compound	symmetry	theory	result
K2Li2ZrS4	C2/m	r2SCAN	K-site V_zz -1.19 ×10²¹ V/m²; EFG asymmetry parameter η at the K site 0.11; K quadrupolar coupling constant C_Q (absolute value) 1.73 MHz; maximum potassium nuclear quadrupole resonance (NQR) frequency 0.869 MHz; Li-site V_zz -0.036 ×10²¹ V/m²; EFG asymmetry parameter η at the Li site 0.71
MgIn12Sn6	R-3	r2SCAN	Mg-site V_zz -0.70 ×10²¹ V/m²; EFG asymmetry parameter η at the Mg site 0.00; Mg quadrupolar coupling constant C_Q (absolute value) 3.37 MHz; maximum magnesium nuclear quadrupole resonance (NQR) frequency 1.01 MHz; Sn-site V_zz 8.00 ×10²¹ V/m²; EFG asymmetry parameter η at the Sn site 0.63
NiAs-type TiSe	-	r2SCAN	Ti-site V_zz -1.22 ×10²¹ V/m²; EFG asymmetry parameter η at the Ti site 0.46; Ti quadrupolar coupling constant C_Q (absolute value) 7.27 MHz; maximum titanium nuclear quadrupole resonance (NQR) frequency 1.52 MHz; Se-site V_zz 4.41 ×10²¹ V/m²; EFG asymmetry parameter η at the Se site 0.30
double perovskite Ca2InTaO6	-	r2SCAN	Ca-site V_zz -2.51 ×10²¹ V/m²; EFG asymmetry parameter η at the Ca site 0.38; Ca quadrupolar coupling constant C_Q (absolute value) 2.48 MHz; maximum calcium nuclear quadrupole resonance (NQR) frequency 0.523 MHz; In-site V_zz -2.04 ×10²¹ V/m²; EFG asymmetry parameter η at the In site 0.97
Tl2ReBr2Cl4	I4/mmm	r2SCAN+rVV10	Tl-site V_zz 3.51 ×10²¹ V/m²; EFG asymmetry parameter η at the Tl site 0.00; Re-site V_zz 8.97 ×10²¹ V/m²; EFG asymmetry parameter η at the Re site 0.00; Re quadrupolar coupling constant C_Q (absolute value) 421 MHz; maximum rhenium nuclear quadrupole resonance (NQR) frequency 126 MHz
fergusonite LuNbO4	C2/c	r2SCAN	Lu-site V_zz 5.45 ×10²¹ V/m²; EFG asymmetry parameter η at the Lu site 0.49; Lu quadrupolar coupling constant C_Q (absolute value) 460 MHz; maximum lutetium nuclear quadrupole resonance (NQR) frequency 96.1 MHz; Nb-site V_zz -9.87 ×10²¹ V/m²; EFG asymmetry parameter η at the Nb site 0.62
Cu5PS4Cl2	Amm2	r2SCAN	P-site V_zz 0.57 ×10²¹ V/m²; EFG asymmetry parameter η at the P site 0.28; Cl-site V_zz -8.92 ×10²¹ V/m²; EFG asymmetry parameter η at the Cl site 0.30; Cl quadrupolar coupling constant C_Q (absolute value) 17.6 MHz; maximum chlorine nuclear quadrupole resonance (NQR) frequency 8.94 MHz
double perovskite Cs2NaLuCl6	-	r2SCAN+rVV10	Cs-site V_zz 0.00 ×10²¹ V/m²; Na-site V_zz 0.00 ×10²¹ V/m²; Lu-site V_zz 0.00 ×10²¹ V/m²; Cl-site V_zz 4.11 ×10²¹ V/m²; EFG asymmetry parameter η at the Cl site 0.00; Cl quadrupolar coupling constant C_Q (absolute value) 8.12 MHz
MgInTiCl6	Cc	r2SCAN+U+rVV10	Mg-site V_zz 0.091 ×10²¹ V/m²; EFG asymmetry parameter η at the Mg site 0.95; Mg quadrupolar coupling constant C_Q (absolute value) 0.437 MHz; maximum magnesium nuclear quadrupole resonance (NQR) frequency 0.117 MHz; In-site V_zz -1.90 ×10²¹ V/m²; EFG asymmetry parameter η at the In site 0.13
RaSrF4	I41/amd	r2SCAN	F-site V_zz 1.00 ×10²¹ V/m²; EFG asymmetry parameter η at the F site 0.27
Rb3Np3ZrSe8	R-3m	r2SCAN+rVV10	Rb-site V_zz -5.05 ×10²¹ V/m²; EFG asymmetry parameter η at the Rb site 0.23; Rb quadrupolar coupling constant C_Q (absolute value) 16.3 MHz; maximum rubidium nuclear quadrupole resonance (NQR) frequency 8.23 MHz; Zr-site V_zz 0.048 ×10²¹ V/m²; EFG asymmetry parameter η at the Zr site 0.00
Ba2Pt4ZnIn3	P-4m2	r2SCAN	Ba-site V_zz -1.82 ×10²¹ V/m²; EFG asymmetry parameter η at the Ba site 0.93; Ba quadrupolar coupling constant C_Q (absolute value) 10.4 MHz; maximum barium nuclear quadrupole resonance (NQR) frequency 5.89 MHz; Zn-site V_zz 3.80 ×10²¹ V/m²; EFG asymmetry parameter η at the Zn site 0.00
beta-TiCu3	-	r2SCAN	Ti-site V_zz 2.21 ×10²¹ V/m²; EFG asymmetry parameter η at the Ti site 0.71; Ti quadrupolar coupling constant C_Q (absolute value) 13.2 MHz; maximum titanium nuclear quadrupole resonance (NQR) frequency 2.68 MHz
NaZnPO4	I-4	r2SCAN	Na-site V_zz 1.15 ×10²¹ V/m²; EFG asymmetry parameter η at the Na site 0.00; Na quadrupolar coupling constant C_Q (absolute value) 2.89 MHz; maximum sodium nuclear quadrupole resonance (NQR) frequency 1.45 MHz; Zn-site V_zz 2.45 ×10²¹ V/m²; EFG asymmetry parameter η at the Zn site 0.00
Ba2CuPO	P2_1/m	r2SCAN	O-site V_zz 3.19 ×10²¹ V/m²; EFG asymmetry parameter η at the O site 0.36; O quadrupolar coupling constant C_Q (absolute value) 1.97 MHz; maximum oxygen nuclear quadrupole resonance (NQR) frequency 0.578 MHz
CrPd14In	P4/mmm	r2SCAN	Cr-site V_zz 1.02 ×10²¹ V/m²; EFG asymmetry parameter η at the Cr site 0.00; Cr quadrupolar coupling constant C_Q (absolute value) 3.69 MHz; maximum chromium nuclear quadrupole resonance (NQR) frequency 1.85 MHz; In-site V_zz -0.61 ×10²¹ V/m²; EFG asymmetry parameter η at the In site 0.00
Hf2NbRu3	P4/mmm	r2SCAN	Hf-site V_zz -0.43 ×10²¹ V/m²; EFG asymmetry parameter η at the Hf site 0.00; Hf quadrupolar coupling constant C_Q (absolute value) 35.1 MHz; maximum hafnium nuclear quadrupole resonance (NQR) frequency 7.53 MHz; Nb-site V_zz 0.58 ×10²¹ V/m²; EFG asymmetry parameter η at the Nb site 0.00
Sr6MgW4O18	P1	r2SCAN+U	Mg-site V_zz -2.07 ×10²¹ V/m²; EFG asymmetry parameter η at the Mg site 0.88; Mg quadrupolar coupling constant C_Q (absolute value) 9.95 MHz; maximum magnesium nuclear quadrupole resonance (NQR) frequency 2.68 MHz
FeB-type YbCu	-	r2SCAN	Cu-site V_zz 3.28 ×10²¹ V/m²; EFG asymmetry parameter η at the Cu site 0.92; Cu quadrupolar coupling constant C_Q (absolute value) 17.4 MHz; maximum copper nuclear quadrupole resonance (NQR) frequency 9.88 MHz
LaSiF	Cmcm	r2SCAN	F-site V_zz 1.15 ×10²¹ V/m²; EFG asymmetry parameter η at the F site 0.15
Ba2CaFeO6	Fm-3m	r2SCAN+U	Ba-site V_zz 0.00 ×10²¹ V/m²; Ca-site V_zz 0.00 ×10²¹ V/m²; Fe-site V_zz 0.00 ×10²¹ V/m²; O-site V_zz 6.72 ×10²¹ V/m²; EFG asymmetry parameter η at the O site 0.00; O quadrupolar coupling constant C_Q (absolute value) 4.16 MHz
BaFeF6	I4/mmm	r2SCAN+U	Ba-site V_zz 9.53 ×10²¹ V/m²; EFG asymmetry parameter η at the Ba site 0.00; Ba quadrupolar coupling constant C_Q (absolute value) 54.4 MHz; maximum barium nuclear quadrupole resonance (NQR) frequency 27.2 MHz; Fe-site V_zz 9.25 ×10²¹ V/m²; EFG asymmetry parameter η at the Fe site 0.00
KHgRhF6	Imma	r2SCAN	K-site V_zz -0.21 ×10²¹ V/m²; K quadrupolar coupling constant C_Q (absolute value) 0.310 MHz; maximum potassium nuclear quadrupole resonance (NQR) frequency 0.157 MHz; Rh-site V_zz 8.21 ×10²¹ V/m²; EFG asymmetry parameter η at the Rh site 0.12
CsPrS2	R-3m	r2SCAN+rVV10	Cs-site V_zz -14.4 ×10²¹ V/m²; EFG asymmetry parameter η at the Cs site 0.00; Cs quadrupolar coupling constant C_Q (absolute value) 1.19 MHz; maximum cesium nuclear quadrupole resonance (NQR) frequency 0.256 MHz; S-site V_zz 0.00 ×10²¹ V/m²